DFT results

At the MS2 level, monoclinic GeSi₃ (Cc, #9) shows a cell volume V of 299.0 Å³ and a number of formula units Z of 4.
At the SevenNet-l3i5 (machine-learned potential) level, HfTaC2 (P-3m1) shows a cell volume V (4 atoms) of 50.15 Å³.
According to r2SCAN meta-GGA, YRhInAl4 (P4/mmm) has a volume of the conventional unit cell (Z = 1) of 131.8 Å³ and a volume per atom of 18.82 Å³.
According to rSCAN, trigonal TaZr₂W₃C₃ (P3m1, #156) has a conventional cell volume of 124.8 Å³ and a number of formula units Z of 1.
At the r2SCAN+rVV10 level, tetragonal Ba₂Th₂ScSb₃S₂ (I4/mmm, #139) shows a unit cell volume (Z = 2) of 615.6 Å³ and a volume per atom of 30.78 Å³.
At the r2SCAN meta-GGA level, tetragonal TiCoGa₅ (P4/mmm, #123) shows a unit cell volume (7 atoms) of 104.4 Å³ and a volume per atom of 14.92 Å³.
At the r2SCAN meta-GGA level, monoclinic La₂CuSiN (P2₁/m, #11) shows a volume of the unit cell of 211.0 Å³ and a number of formula units Z of 2.
According to r2SCAN meta-GGA, trigonal CaTi(PO₄)₂ (P-3m1, #164) has a unit-cell volume (Z = 1) of 146.8 Å³.
According to r2SCAN meta-GGA, orthorhombic CsLiHgS₂ (Cmme, #67) has a cell volume of 523.6 Å³ and a number of formula units Z of 4.
At the MACE-MPA-0 (machine-learned potential) level, tetragonal CrZrN₂ (P4/mmm, #123) shows a unit cell volume (4 atoms) of 42.94 Å³.
At the DFT (PBEsol) level, Ga2AlBN4 (R3m) shows a cell volume (hexagonal axes) of 234.6 Å³, a number of formula units Z of 3 and a volume per atom of 9.776 Å³.
At the PET-OMAD-S (machine-learned potential) level, tetragonal SnO₂ (P4₂/nmc, #137) shows a unit cell volume (Z = 2) of 68.59 Å³.
At the r2SCAN meta-GGA level, hexagonal Sc₃Sb₂Te (P6₃/mmc, #194) shows a conventional cell volume of 307.6 Å³ and a number of atoms in the cell of 12.
At the r2SCAN meta-GGA level, monoclinic CsCu₃TiSe₄ (P2, #3) shows a unit cell volume of 247.6 Å³, a number of formula units Z of 1 and a volume per atom of 27.51 Å³.
According to DFT (PBEsol), rhombohedral KCu₃O₂ (R-3m, #166) has a volume of the unit cell (hexagonal axes, Z = 3) of 293.3 Å³ and a volume per atom of 16.29 Å³.
At the PBEsol+D3(BJ) level, rhombohedral Cs₄KCuBi₂ (R-3m, #166) shows a volume of the conventional unit cell (hexagonal axes, 24 atoms) of 957.3 Å³ and a volume per atom of 39.89 Å³.